Computed values

Task: estimate the r2SCAN result for Ga2Ni3Mn in P4/mmm.
Answer: formation energy from the elements -0.34 eV/atom

Task: estimate the r2SCAN result for W4Re3CN2 in P-6m2.
Answer: formation energy from the elements -0.12 eV/atom

Q: What does r2SCAN+rVV10 give for WSTe in P-6m2?
A: The formation energy from the elements is -0.43 eV/atom.

Task: estimate the r2SCAN+rVV10 result for KAlHfSiN4 in P21/m.
Answer: formation energy from the elements -1.38 eV/atom

Task: estimate the r2SCAN+rVV10 result for C4H2Cl2N2S in P21/c.
Answer: formation energy from the elements 0.09 eV/atom

Q: What does r2SCAN give for PaNaGeO5 in C2/c?
A: The formation energy from the elements is -2.77 eV/atom.

Q: What does r2SCAN+U give for Am2Mn2RaO7 in I4/mmm?
A: The formation energy from the elements is -2.71 eV/atom.

Task: estimate the r2SCAN result for RhCo6Fe5 in Cmmm.
Answer: formation energy from the elements -0.16 eV/atom

Q: What does r2SCAN give for PdHfAs in P-62m?
A: The formation energy from the elements is -0.83 eV/atom.

Q: What does LDA give for ZnNiV4 in P4/mmm (remark: doubtful: it includes the strain energy of another functional's geometry)?
A: The formation energy from the elements is -0.06 eV/atom.

Task: estimate the r2SCAN+rVV10 result for AlInSe2S in Cmc2_1.
Answer: formation energy from the elements -0.89 eV/atom

Task: estimate the LDA result for ScSrSb in I4/mmm (remark: doubtful: it includes the strain energy of another functional's geometry).
Answer: formation energy from the elements -0.89 eV/atom

Task: estimate the BEEF-vdW result for MoRuCN in Amm2.
Answer: formation energy from the elements 0.19 eV/atom

Task: estimate the r2SCAN result for Hf6Si2P in P-62m.
Answer: formation energy from the elements -0.85 eV/atom

Q: What does r2SCAN give for TcMo2TaSc17O36 in P1?
A: The formation energy from the elements is -3.45 eV/atom.

Task: estimate the PBEsol result for CaMgAsO4F in C2/c.
Answer: formation energy from the elements -2.55 eV/atom